Calculated properties

At the DFT (r2SCAN) level, cubic Nb1 W3 in Fm-3m, no. 225 shows a convex hull distance ΔE_hull of 0.0 meV atom⁻¹, a cohesion energy of 7.65 eV/atom, a density of states at the Fermi level of 0.42 per eV per atom, an unrenormalised electronic heat capacity coefficient of 4.00 mJ/(mol K²), a ρ_calc of 16.4 g/cm³ and a ΔEf with SOC of -0.052 eV/atom.

According to DFT (PBEsol), tetragonal SnTiO3 in P4mm, no. 99 has a directionally averaged linear coefficient of thermal expansion (CTE) at 300 K of 8.760 ppm/K, a Grüneisen coefficient at a temperature of 300 K of 0.564, an isobaric heat capacity at 300 K of 101.35 J/(mol K) and a S(298.15 K) of 120.65 J/(mol K).